Formula	Space group	Method	Remark	Result
BaZrO3 (barium zirconate)	I4/mcm	rigid-ion Morse (force field)	doubtful	unit cell volume (20 atoms) 295.6 Å³
Zr4Mn3Rh intermetallic	P4/mmm	PBEsol	-	unit cell volume 127.9 Å³; number of atoms in the cell 8; volume per atom 15.99 Å³
InGa4AlP6	Cm	GFN1-xTB (tight binding)	-	unit cell volume (Z = 2) 545.5 Å³; volume per atom 22.73 Å³
Dy2CF2	P-3m1	r2SCAN+rVV10	-	unit cell volume 72.50 Å³; number of atoms in the cell 5